Crystal  Symmetry  Method  Result
rhombohedral SrPbS₂  R3̄m, No. 166  PET-OMat-S (machine-learned potential)  unit cell volume (hexagonal axes) 331.7 Å³; number of formula units Z 3
orthorhombic W₂IrRh₅  Amm2, No. 38  r2SCAN meta-GGA  unit cell volume 225.7 Å³; number of formula units Z 2
monoclinic PuFe₂Si₂  C2/m, No. 12  r2SCAN meta-GGA  unit cell volume 157.7 Å³; number of atoms in the cell 10; volume per atom 15.77 Å³
orthorhombic LiBa₂SrGaP₂H₂S  Pmm2, No. 25  SCAN  unit cell volume (Z = 1) 208.2 Å³; volume per atom 20.82 Å³
tetragonal Li₂RaGeSe₄  I4̄2m, No. 121  r2SCAN meta-GGA  unit cell volume 429.6 Å³; number of atoms in the cell 16
orthorhombic TmAgS₂  Pnma, No. 62  r2SCAN meta-GGA  unit cell volume (16 atoms) 351.2 Å³; volume per atom 21.95 Å³
CsNa2BiCl6  R3  r²SCAN+rVV10  unit cell volume (hexagonal axes) 873.9 Å³; number of formula units Z 3; volume per atom 29.13 Å³
fersmite (calcium metaniobate)  -  revPBE  unit cell volume (36 atoms) 481.7 Å³
orthorhombic Pt₅Al₇  Amm2, No. 38  MACE-MPA-0 (machine-learned potential)  unit cell volume (24 atoms) 368.1 Å³
monoclinic Ca₂NiAtO₆  P2₁/c, No. 14  r²SCAN+U  unit cell volume (Z = 2) 250.2 Å³; volume per atom 12.51 Å³
orthorhombic Pt₃Cd₃Al₂  Pmm2, No. 25  MACE-MPA-0 (machine-learned potential)  unit cell volume 145.0 Å³; number of atoms in the cell 8; volume per atom 18.12 Å³
tetragonal Ca₂TiMnO₆  P4/mmm, No. 123  DFT (PBEsol)  unit cell volume 107.8 Å³; number of atoms in the cell 10
trigonal HgCd₅S₄Te₂  P3m1, No. 156  DFT (PBEsol)  unit cell volume (12 atoms) 333.7 Å³; volume per atom 27.81 Å³
orthorhombic BeWN₂  Pnnm, No. 58  r2SCAN meta-GGA  unit cell volume 142.4 Å³; number of formula units Z 4
orthorhombic CsZnScTe₃  Cmcm, No. 63  r²SCAN+rVV10  unit cell volume (24 atoms) 802.3 Å³
triclinic In₃B₃P₂Sb₃As  P1, No. 1  DFT (PBEsol)  unit cell volume (Z = 1) 258.9 Å³; volume per atom 21.57 Å³
monoclinic KSrMoN₃  Cc, No. 9  BEEF-vdW  unit cell volume (Z = 4) 480.0 Å³
tetragonal Rh₂MoO₆  P4₂/mnm, No. 136  r2SCAN meta-GGA  unit cell volume (18 atoms) 192.8 Å³; volume per atom 10.71 Å³
rhombohedral Li₂CaAg₂P₂  R3̄m, No. 166  r2SCAN meta-GGA  unit cell volume (hexagonal axes) 366.5 Å³; number of atoms in the cell 21; volume per atom 17.45 Å³
orthorhombic KBa₂AsO₅  Immm, No. 71  DFT (PBEsol)  unit cell volume (18 atoms) 286.1 Å³
orthorhombic K₂OsO₂Br₂Cl₂  Fmmm, No. 69  HSE06 hybrid DFT  unit cell volume 964.5 Å³; number of formula units Z 4
TaWN2  Cmc21  DFT-LDA  unit cell volume (Z = 4) 163.5 Å³
LaCoO2  R-3m  r²SCANh  unit cell volume (hexagonal axes, Z = 3) 217.9 Å³; volume per atom 18.16 Å³
tetragonal La₄Cu₂O  I4/mmm, No. 139  HSE06 hybrid DFT  unit cell volume (Z = 2) 361.3 Å³